Crystal; Space group; System; Functional; Remark; Result
B2 TiCo; Pm-3m; -; r2SCAN; -; "site-projected magnetic moment of Ti -0.27 μB; site-projected magnetic moment of Co 1.40 μB"
CoAl(110) on Zr-ended CaZrO3(010) (orthorhombic perovskite structure); -; -; r2SCAN+rVV10 with HSE06 band edges; -; Ec − EF at the interface 1.95 eV
monoclinic Au3Cu6Ge; P21/m; (010) surface; r2SCAN; -; work function φ 4.9 eV
Ge2SeS; P21/m; S vacancy; DD-RSH-CAM; -; "(2+/0) defect level above the top of the valence band 0.54 eV; (2+/0) defect level below the bottom of the conduction band 0.96 eV"
cubic TmMg; Pm-3m; -; rev-vdW-DF2+U; -; net magnetic moment μ 0.6 μB per atom
cubic PtRh; Pm-3m; -; SCAN; -; "mean density of states in a window of roughly ±0.2 eV centred on EF 1.400 states/eV per atom; average vF 4.067 10⁵ m/s"
SrZnTi2O6; C2/c; (110) surface, ending in O over Sr; r2SCAN; -; Δz of surface O (positive away from the slab center) 0.02 Å
amorphous Ag19Se81; -; -; r2SCAN+rVV10; "a learned potential made the glass; this method failed its lab check; its conductivities tend to be low"; "AF thermal conductivity at 100 K 0.162 W m⁻¹ K⁻¹; AF thermal conductivity at 150 K 0.170 W m⁻¹ K⁻¹; AF thermal conductivity at 200 K 0.173 W m⁻¹ K⁻¹; AF thermal conductivity at 250 K 0.174 W m⁻¹ K⁻¹; AF thermal conductivity at 400 K 0.176 W m⁻¹ K⁻¹; AF thermal conductivity at 500 K 0.177 W m⁻¹ K⁻¹"